First-principles data

CaSn4Te5 in Immm by r2SCAN+rVV10 => energy above hull 19 meV/atom, cohesive energy 3.45 eV/atom, density 6.00 g/cm³, formation energy with spin-orbit coupling -0.581 eV/atom
Rb2MgIBr3 in Immm by G0W0+BSE => refractive index at 589 nm with excitons 1.770
Sc8AlInBi2N4 in Imm2, +1% isotropic strain within the (001) plane by HSE06 => calculated band gap 0.00 eV
cesium nickel platinum selenide Cs2Ni2PtSe4 in Fmmm by r2SCAN+rVV10 shifted to the HSE06 gap => calculated onset above band gap 0.15 eV, onset of direct absorption at 10 per μm 2.18 eV, direct absorption at 589 nm 1.8 per μm, efficiency of an ideal solar cell 0.5 μm thick by direct absorption 19.0 %
gallium tin antimonide Ga2SnSb in I-42d by r2SCAN+rVV10 => field gradient Vzz (Ga) 1.80 ×10²¹ V/m², field gradient's asymmetry (Ga) 0.29, quadrupole coupling size (Ga) 7.46 MHz, highest NQR line (Ga) 3.78 MHz, field gradient Vzz (Sn) 4.94 ×10²¹ V/m², field gradient's asymmetry (Sn) 0.00
Zr5O2N5 in Cm by r²SCAN => states at the Fermi level 0.087 per eV per atom
NaCoSeS in R3m by r2SCAN shifted to the HSE06 gap => refractive index at 589 nm (across c) 4.06, refractive index at 589 nm (along c) 3.17
silicon disulfide (SiS2) in P21/c by SOGGA => calculated band gap 2.92 eV
La3CuAl3 intermetallic in C2/m by r²SCAN => width of hyperbolic range 0.00 eV, mean interband ε2 from 800 to 2500 nm 40
hafnium molybdenum nitride HfMoN in P4/nmm by HSE06 => density of states within about 0.2 eV of the Fermi level 0.277 states/eV per atom, shear modulus (Hill average) 169.5 GPa, Young's modulus (Hill average) 422.0 GPa, elastic constant C11 542.4 GPa, elastic constant C12 138.6 GPa, elastic constant C13 156.0 GPa
barium silver indium fluoride BaAgInF6 in P312 by r²SCAN => elastic constant (C11) 70.3 GPa, elastic constant (C12) 56.1 GPa, elastic constant (C13) 42.8 GPa, elastic constant (C33) 48.8 GPa, elastic constant (C44) 22.7 GPa, elastic constant (C15) 4.5 GPa
calcium yttrium nickel phosphide CaYNi2P2 in P-3m1 by r²SCAN => interband ε2 (0.5 eV) 25, interband ε2 (0.75 eV) 51, interband ε2 (1 eV) 20, interband ε2 (1.25 eV) 12, interband ε2 (1.5 eV) 8.5, interband ε2 (2 eV) 9.9
lanthanum zirconium niobium nitride LaZrNbN3 in P21/m by r²SCAN (remark: metallic, and in good metals electrons carry most of the heat) => bulk over shear modulus 1.85, longitudinal sound speed 7.04 km/s, transverse sound speed 3.94 km/s, mean sound speed 4.39 km/s, Debye temperature 550 K, minimum lattice thermal conductivity 1.5 W/(m K)
Li2AgAl2 intermetallic in R-3m by r²SCAN => volume 15.2 Å³/atom
calcium ruthenium oxide Ca2Ru2O7 in Ima2 by r2SCAN shifted to the HSE06 gap => refractive index at long wavelengths 2.76, electronic permittivity 7.60, refractive index at 589 nm 3.43, birefringence at long wavelengths 0.131, birefringence at 589 nm 0.316, onset of direct absorption at 1 per μm 1.91 eV
MoZnAl2 intermetallic in I4/mmm by r²SCAN => states at the Fermi level per eV per atom of its element (Mo 4d) 0.19, states at the Fermi level per eV per atom of its element (Zn 3d) 0.007, states at the Fermi level per eV per atom of its element (Al 3p) 0.032
MoC in P-6m2, on the lattice of VC by MACE-MPA-0 (machine-learned potential) => bulk modulus 567 GPa
Ru2SbTe3 in Pm by r²SCAN => mean Bader charge (Ru) -0.18 e, mean Bader charge (Sb) 0.34 e, mean Bader charge (Te) 0.01 e
Ba2Co2OSe2F2 in I4/mmm by HSE06 => magnetic moment 0.67 μB/atom
RhSbTe in P21/c by r²SCAN => electrons per atom (filled shells, Te 5s) 1.8, band centre from the Fermi level (filled shells, Te 5s) -12.11 eV, electrons per atom (filled shells, Te 5p) 4.1, band centre from the Fermi level (filled shells, Te 5p) -3.84 eV
La4SnSb2Te in I-4m2 by r2SCAN+rVV10 => electrons per atom (filled shells, La 5d) 2.0, band centre from the Fermi level (filled shells, La 5d) -2.12 eV, electrons per atom (filled shells, La 4f) 0.1, band centre from the Fermi level (filled shells, La 4f) -1.45 eV, electrons per atom (filled shells, Sn 5s) 1.4, band centre from the Fermi level (filled shells, Sn 5s) -6.46 eV
K3Rh(C2O4)2Cl2·4H2O in C2/m, hole carriers by r2SCAN + SOC (remark: The holes are so heavy that they may hop rather than move in bands, which the calculation assumes) => highest power factor over relaxation time (300 K) 2.3 ×10¹⁰ W/(m K² s), highest power factor over relaxation time (600 K) 2.1 ×10¹⁰ W/(m K² s), highest power factor over relaxation time (900 K) 2.6 ×10¹⁰ W/(m K² s)
Rb3MnCl5 in I4/mcm by r2SCAN+U+rVV10 => mean on site force constant (Rb) 29 N/m, mean on site force constant (Mn) 142 N/m, mean on site force constant (Cl) 52 N/m
amorphous S-Sb-Ge (24 at.% Sb and 18 at.% Ge, balance S) by r2SCAN+rVV10 (remark: a learned potential made the glass) => density 3.660 g/cm³, Young's modulus 19.520 GPa, mean coordination 2.610, mean bond length 2.398 Å, formation energy -0.217 eV/atom
lanthanum nickel platinum phosphide La2NiPtP2 in P-6m2 by r²SCAN => elastic constant (C11) 202 GPa, elastic constant (C12) 101 GPa, elastic constant (C13) 79.4 GPa, elastic constant (C33) 156 GPa, elastic constant (C44) 48.0 GPa
CaMn3(CO3)4 in R32 by r2SCAN+U => density 3.34 g/cm³
gallium aluminum antimonide GaAl3Sb4 in P-43m by r2SCAN and r2SCAN+rVV10 => static dielectric constant 12.5
LN-type zinc metastannate by optB88-vdW (remark: doubtful: it includes the strain energy of another functional's geometry) => formation energy -1.70 eV/atom
Ra2CrNbO6 in Fm-3m by r2SCAN+U => electron effective mass 0.76 m_e
hafnium zirconium vanadium selenide HfZrV2Se8 in P2/m, at a pressure of 4 GPa by HSE06+D3(BJ) => largest spin moment on one atom 1.394 μB
lithium niobate-type zinc metagermanate, O self-interstitial, in the growth regime where the defect forms most readily by r2SCAN with HSE06 band edges => formation energy with Fermi level in mid gap 4.23 eV
β-Ga2O3/β-Al0.25In0.25Ga1.5O3 on β-Al0.5Ga1.5O3(010) by a dielectric-dependent hybrid + SOC (remark: this method failed a lab check: barrier for holes) => hole barrier from the first layer into the second -0.0716 eV